At the PBEsol level, Ta2FeIr2CoAl2 (#115) shows a formation energy per atom of -0.57 eV per atom. According to r²SCAN+rVV10, LiAg2LaCl6 (R3) has a formation energy per atom of -1.77 eV per atom.